When MnPd3Ge2 (Pmc21) is calculated with phonons alone in PBEsol, with the spins held in order, at 300 K, the intrinsic (phonon-limited) resistivity ρ at 300 K is 30.94 μΩ cm and the phonon-limited electron MFP at 300 K is 10.6 nm.